Calculated properties

formula & space group & functional & result \\
\hline
erbium silicide (Er₅Si₃) & P6₃/mcm, no. 193 & r²SCAN & bulk modulus B 80 GPa \\
NaCl·2H2O & P21/c & r2SCAN+rVV10 & K/μ 2.80; longitudinal acoustic velocity 4.42 km s⁻¹; speed of sound (transverse waves) 2.18 km s⁻¹; mean acoustic wave velocity 2.44 km s⁻¹; Debye temperature θD 323 K; amorphous limit of the lattice thermal conductivity 0.96 W m⁻¹ K⁻¹ \\
intermetallic CuAu₅Zn₄ & P4/mmm, no. 123 & r²SCAN & absorption cross section per unit volume of a small sphere in water from 400 to 700 nm 19 μm²/μm³; absorption cross section per unit volume of a small sphere in water from 700 to 1350 nm 0.90 μm²/μm³ \\
Na₂Mn(PO₄)F & P2₁/c, no. 14 & r2SCAN+U & maximum spin moment within an atomic sphere 4.26 μB; stabilization energy of the best altermagnetic state over the best competing magnetic state -0.3 meV per magnetic atom \\